Calculated properties

Calculations on V₄Co₅Sb₅ (space group I4̄) with r²SCAN yield a shear modulus of 74.2 GPa, a Young's modulus of 191 GPa, a Poisson ratio of 0.29, a density of 7.85 g/cm³, a hydrostatic bulk modulus of 152 GPa and a universal anisotropy index of 0.01. Calculations on V₃Cr₂Co (space group P4/mmm) with r²SCAN yield a formation energy of -0.04 eV/atom. With r²SCAN, we obtain for BiAlO₃ (space group R3̄c) a volume of 10.8 Å³/atom. With DD-RSH-CAM, we obtain for a K_Ba center in fresnoite (Ba₂TiSi₂O₈) (remark: further charges may be stable) a transition level above valence band (0/-1) of 2.26 eV and a transition level below conduction band (0/-1) of 6.14 eV. Calculations on ZnO (space group P63mc) (at 300 K) with r²SCAN yield a median free path (heat carriers) of 97 nm, a median speed (heat carriers) of 2.7 km/s and a median lifetime (heat carriers) of 39 ps. With r²SCAN, we obtain for Hf₃Ti₃NiSb₂ (space group P6̄2m) a states at Fermi level with spin-orbit coupling of 0.46 per eV per atom. With G0W0 from r2SCAN, we obtain for Ba₂Sn₃O₈ (space group C2/m) (start: r²SCAN) a least direct gap by G0W0 from r2SCAN of 5.08 eV and an excess of the least direct gap over the band gap by G0W0 from r2SCAN of 0.57 eV. With r²SCAN, we obtain for AgAu (space group Pmma) a formation energy of -0.07 eV/atom. Measurements on Ag0.5Au0.5 (alloy, Fm-3m) find a formation enthalpy of -0.95 kcal/mol (solid solution).